DFT results

## orthorhombic TbCoSi2 in Cmcm
DFT-r2SCAN results
reflectance (450 nm): 40 %
reflectance (550 nm): 40 %
reflectance (633 nm): 43 %
reflectance (650 nm): 45 %